Simulation summary

Sr2GaNbO6 (I4/m) was studied in HSE, where its cell volume (Z = 2) equals 244.0 Å³.
Cu<sub>3</sub>BiS<sub>4</sub> (No. 215) was studied in SOGGA11, where its cell volume V (Z = 1) equals 164.0 Å³.
InNiO3 (R3c) was studied in GGA-PBEsol (remark: doubtful), where its unit-cell volume (hexagonal axes) equals 311.1 Å³ and its number of formula units Z equals 6.
Nb<sub>5</sub>Te<sub>4</sub> (No. 87) was studied in GGA-PBEsol, where its unit cell volume equals 380.5 Å³ and its number of formula units Z equals 2.
Ta<sub>2</sub>SbO<sub>6</sub>F<sub>3</sub> (No. 165) was studied in r²SCAN, where its unit-cell volume equals 335.0 Å³ and its number of formula units Z equals 2.
HgCdTe2 (Pbam) was studied in HSE06+D3, where its unit-cell volume equals 517.6 Å³ and its number of atoms in the cell equals 16.
Ta<sub>2</sub>V<sub>2</sub>C<sub>3</sub>N (No. 42) was studied in GGA-PBE, where its unit cell volume equals 331.7 Å³ and its number of atoms in the cell equals 32.
Within r²SCAN+rVV10, PrTeI (Pmmn) is found to have a unit cell volume of 229.1 Å³ and a number of atoms in the cell of 6.
La3Ag2Zn (P4/mmm) was studied in PET-MAD-S 1.6 (machine-learned potential), where its unit cell volume (Z = 1) equals 162.1 Å³ and its volume per atom equals 27.02 Å³.
Within r²SCAN, SrBiCuS3 (Pnma) is found to have a conventional cell volume of 538.8 Å³ and a number of atoms in the cell of 24.
CeFeGa2 (Cmcm) was studied in r²SCAN+rVV10, where its volume of the unit cell equals 283.5 Å³ and its number of formula units Z equals 4.
Within PET-OMat-S (machine-learned potential), ordered Sn<sub>0.5</sub>Ge<sub>0.5</sub>N (No. 46) is found to have a volume of the conventional unit cell (16 atoms) of 230.0 Å³.
Ag<sub>3</sub>Zn<sub>3</sub>Ga<sub>2</sub> (No. 12) was studied in r²SCAN, where its unit-cell volume (Z = 2) equals 260.8 Å³.
SnGeC<sub>2</sub> (No. 11) was studied in GGA-PBE, where its conventional cell volume equals 117.8 Å³, its number of formula units Z equals 2 and its volume per atom equals 14.73 Å³.
RbCaIBr<sub>2</sub> (No. 99) was studied in r²SCAN+rVV10, where its unit cell volume equals 196.8 Å³ and its number of atoms in the cell equals 5.
Ni<sub>5</sub>Cu<sub>2</sub> (No. 12) was studied in GGA-PBEsol, where its unit-cell volume (Z = 2) equals 148.5 Å³.
Within r²SCAN, SrPdF6 (R-3) is found to have a unit cell volume (hexagonal axes, Z = 3) of 360.7 Å³.
Within GGA-PBEsol, Sr<sub>3</sub>PbCu<sub>2</sub>O<sub>6</sub> (No. 5) is found to have a unit-cell volume (Z = 2) of 344.0 Å³.
Sr3Au6Zn3AlGa2 (F222) was studied in GGA-PBEsol, where its unit cell volume (60 atoms) equals 1262 Å³ and its volume per atom equals 21.03 Å³.
Al<sub>4</sub>PAs<sub>2</sub>Sb (No. 6) was studied in PET-MAD-S 1.6 (machine-learned potential), where its unit cell volume equals 190.9 Å³, its number of atoms in the cell equals 8 and its volume per atom equals 23.87 Å³.
Within MS2, AlB2-type UB<sub>2</sub> is found to have a unit cell volume (Z = 1) of 31.95 Å³.
Within r²SCAN, CuPt<sub>4</sub>Ni<sub>3</sub> (No. 139) is found to have a unit cell volume of 211.4 Å³ and a number of atoms in the cell of 16.
Within PET-OMAD-S (machine-learned potential), Zr<sub>3</sub>Ru<sub>3</sub>Si<sub>2</sub>Ge (No. 190) is found to have a unit-cell volume (18 atoms) of 283.4 Å³ and a volume per atom of 15.74 Å³.
Within SevenNet-0 (machine-learned potential), GaBSb<sub>2</sub> (No. 156) is found to have a cell volume V (Z = 1) of 91.84 Å³ and a volume per atom of 22.96 Å³.
CaAgTeBr (No. 166) was studied in HSE06+D3, where its unit cell volume (hexagonal axes, 24 atoms) equals 712.5 Å³.
Within r²SCAN+rVV10, LiCaSb (No. 62) is found to have a conventional cell volume of 291.1 Å³ and a number of formula units Z of 4.
NaCu<sub>2</sub>PSeS<sub>3</sub> (No. 8) was studied in PET-OMAD-S (machine-learned potential), where its unit cell volume equals 306.8 Å³ and its number of atoms in the cell equals 16.
Within r²SCAN+D3(BJ), Ti4ZrSe10 (P-3m1) is found to have a conventional cell volume of 337.4 Å³, a number of atoms in the cell of 15 and a volume per atom of 22.50 Å³.
AgGeSb<sub>2</sub> (No. 11) was studied in r²SCAN+rVV10, where its cell volume equals 1244 Å³, its number of atoms in the cell equals 48 and its volume per atom equals 25.92 Å³.
Within PBE+U, Rb<sub>2</sub>VOF<sub>5</sub> (No. 63) is found to have a unit cell volume (Z = 4) of 676.8 Å³ and a volume per atom of 18.80 Å³.
Zr<sub>4</sub>Al<sub>7</sub>B (No. 187) was studied in HSE, where its unit cell volume equals 205.1 Å³, its number of atoms in the cell equals 12 and its volume per atom equals 17.09 Å³.
Within rVV10, Sb3GaS4Te2 (Cm) is found to have a conventional cell volume (Z = 2) of 549.5 Å³.